Computed values

We ran DFT-r2SCAN on BaMgTe2O7 in Ama2 and found that its formation energy is -2.0 eV/atom. We ran r²SCAN+rVV10 on Cs3CaNp3S8 in #166 and found that its formation energy is -1.9 eV/atom. We ran DFT-r2SCAN on Pt5Cu in Cmmm and found that its formation energy is -0.1 eV/atom. We ran MACE-MPA-0 (machine-learned potential) on Nb2VW in #123 and found that its formation energy is 0.0 eV/atom. We ran r²SCAN+SOC on HfZr3Ag2 in #99 and found that its formation energy is -0.1 eV/atom. We ran DFT-r2SCAN on LaHfPd4Al2 in #187 and found that its formation energy is -0.8 eV/atom. When GePtO4 in #109 is calculated with RPA@r²SCAN, the formation energy is -1.2 eV/atom. When Mn23C6 in #225 is calculated with DFT-r2SCAN, the formation energy is 0.0 eV/atom. When MnCoSi in #194 is calculated with DFT-PBEsol, the formation energy is -0.5 eV/atom. When Ba2Pd4InGe in #164 is calculated with DFT-r2SCAN, the formation energy is -0.7 eV/atom. When LiGeTe2 in #2 is calculated with r²SCAN+rVV10, the formation energy is -0.5 eV/atom. When C16H24MnN6O10S4 in #2 is calculated with r²SCAN+rVV10, the formation energy is -0.4 eV/atom. When dititanium carbide in #164 is calculated with DFT-r2SCAN, the formation energy is -0.7 eV/atom. We ran DFT-r2SCAN on Ba2Pd5Sn3 in #72 and found that its formation energy is -0.7 eV/atom. We ran DFT-r2SCAN on ScCoBN in #129 and found that its formation energy is -1.2 eV/atom. In experiments on MgWO4 (P2/c), the formation enthalpy is -1516 kJ/mol (298 K). We ran DFT-r2SCAN on wolframite-type magnesium tungstate and found that its formation energy is -2.7 eV/atom.